First-principles data

Y-Zn-In compound Y2ZnIn2 (C2/m); DFT (r2SCAN); total spin moment: 0.56 μB per formula unit
Y4PtAl3 (Pmm2); DFT (r2SCAN) (remark: the magnetic order is undecided); total spin moment: 0.4 μB per formula unit
Ba2MnIF5 (Immm); hybrid DFT (HSE06); total spin moment: 0.00 μB per formula unit
copper zirconium tin oxide CuZr12Sn3O32 (I-43m); DFT (r2SCAN); total spin moment: 0.00 μB per formula unit
magnesium iron oxide MgFeO2 (R-3m); DFT-PBE (remark: another spin order may be lower); total spin moment: 4.0 μB per formula unit
manganese tin silicide Mn5Sn2Si (Cmmm); DFT-PBEsol (remark: another spin order may be lower); total spin moment: 2.93 μB per formula unit
Y-Mg-Ga compound YMg2Ga (Cmcm); DFT (r2SCAN); total spin moment: 0.29 μB per formula unit
Y-Ag-Sn compound YAgSn (P63mc); DFT (r2SCAN); total spin moment: 0.00 μB per formula unit
Ba4Cu3O6(SO4) (I-43m); r2SCAN+U; total spin moment: 0.00 μB per formula unit
Fe-Pt-Ni compound FePt4Ni3 (I4/mmm); HSEsol; total spin moment: 8.35 μB per formula unit
EuLiTeF (P4/nmm); hybrid DFT (HSE06) (remark: another spin order may be lower); total spin moment: 7.0 μB per formula unit
La-Au-In compound La5Au2In (I4/mcm); DFT (r2SCAN); total spin moment: 1.09 μB per formula unit
calcium nickel sulfide Ca2Ni3S2 (R-3m); DFT (r2SCAN); total spin moment: 0.00 μB per formula unit
Sn2TeCl2 (P-3m1); r2SCAN+rVV10; total spin moment: 0.00 μB per formula unit
Zr-Fe-Co compound ZrFe3Co2 (Imm2); r2SCAN+rVV10; total spin moment: 10.54 μB per formula unit
HfV2S4Se2 (P-3m1); vdW-DF2 (remark: another spin order may be lower); total spin moment: 2.07 μB per formula unit
barium strontium zirconium oxide BaSrZr2O6 (I-42m); hybrid DFT (HSE06); total spin moment: 0.00 μB per formula unit
Ti-Cu-Hg compound Ti2CuHg (P4/nmm); DFT (r2SCAN) (remark: the magnetic order is undecided); total spin moment: 0.00 μB per formula unit
nickel beryllium silicide Ni3Be2Si4 (Pnnm); DFT (r2SCAN); total spin moment: 0.00 μB per formula unit
antiperovskite MgCCo3 (Pm-3m); DFT-PBE (remark: other calculations of this phase find no net moment); total spin moment: 0.97 μB per formula unit
nickel tin nitride Ni3SnN (Pm-3m); DFT (r2SCAN); total spin moment: 0.00 μB per formula unit
scandium tin nitride Sc4SnN3 (P63/mmc); DFT (r2SCAN); total spin moment: 0.00 μB per formula unit
Y-Ru-Ga-Bi compound YRu3GaBi (P-6m2); WC (remark: doubtful); total spin moment: 0.00 μB per formula unit
Fe24AsS23 (P4mm); DFT (r2SCAN); total spin moment: 0.00 μB per formula unit